Computed values

When cubic BaMoO3 is calculated with r2SCAN+rVV10, the conventional cell volume (Z = 1) is 65.29 Å³.
When Zn4NSbBr2 [I-4m2] is calculated with PET-OMAD-S (machine-learned potential), the conventional cell volume is 304.4 Å³ and the number of formula units Z is 2.
We ran r²SCAN on ScAlNb2N4 [P-3m1] and found that its conventional cell volume is 81.04 Å³ and its number of formula units Z is 1.
When Cu2Bi2O2SSe [P4mm] is calculated with PBEsol+D3(BJ), the conventional cell volume is 125.2 Å³ and the number of atoms in the cell is 8.
We ran PET-OMat-S (machine-learned potential) on MgYCu4 [F-43m] and found that its conventional cell volume (24 atoms) is 374.6 Å³.
When GeSb4S4 [P-3m1] is calculated with DFT-LDA, the conventional cell volume (9 atoms) is 210.0 Å³.
We ran PET-OMAD-S (machine-learned potential) on Al8O8TeSe3 [C2/m] and found that its conventional cell volume (40 atoms) is 616.1 Å³.
When Nb2O5 [P21/m] is calculated with PBE+D3(BJ), the conventional cell volume is 180.7 Å³ and the number of atoms in the cell is 14.
When GeSi2O6 [C222] is calculated with DFT-LDA, the conventional cell volume (18 atoms) is 261.5 Å³.
When TiSe2 [R-3m] is calculated with rev-vdW-DF2, the conventional cell volume (hexagonal axes) is 393.0 Å³ and the number of formula units Z is 6.
We ran rVV10 on ReMoSSe3 [P3m1] and found that its conventional cell volume is 121.4 Å³ and its number of formula units Z is 1.
When D022-TiGa3 [I4/mmm] is calculated with r²SCAN, the conventional cell volume is 123.5 Å³ and the number of formula units Z is 2.
We ran r2SCAN+U on LiMnSi2O6 [P21/c] and found that its conventional cell volume (40 atoms) is 411.2 Å³.
When Nb3Mn6Fe2B4 [Immm] is calculated with r²SCAN, the conventional cell volume (30 atoms) is 365.4 Å³.
We ran GGA-PBEsol on RuCoPbO6 [P312] and found that its conventional cell volume (9 atoms) is 108.3 Å³.
We ran LDA+U on ZnCdTe2 [Pmc21] and found that its conventional cell volume is 239.3 Å³, its number of atoms in the cell is 8 and its volume per atom is 29.91 Å³.
When BeZnHg4S2Se4 [Cm] is calculated with r²SCAN, the conventional cell volume is 590.8 Å³ and the number of formula units Z is 2.
We ran HSEsol on NbV2W9 [Immm] and found that its conventional cell volume is 364.9 Å³ and its number of formula units Z is 2.
We ran GGA-PBEsol on Zn4Cd2Te5Se [Cm] and found that its conventional cell volume (Z = 2) is 693.7 Å³ and its volume per atom is 28.91 Å³.
We ran r²SCAN on HfGe2 [Cmcm] and found that its conventional cell volume (Z = 4) is 212.6 Å³.
When AlOF [P21/c] is calculated with r²SCAN, the conventional cell volume is 127.0 Å³, the number of atoms in the cell is 12 and the volume per atom is 10.58 Å³.
When VZrTa2Ge2 [I4mm] is calculated with r²SCAN, the conventional cell volume (Z = 2) is 209.8 Å³.
We ran r²SCAN on IrSi [P213] and found that its conventional cell volume is 106.0 Å³ and its number of formula units Z is 4.
We ran PET-OMAD-S (machine-learned potential) on lonsdaleite (C) [P63/mmc] and found that its conventional cell volume is 22.56 Å³, its number of atoms in the cell is 4 and its volume per atom is 5.640 Å³.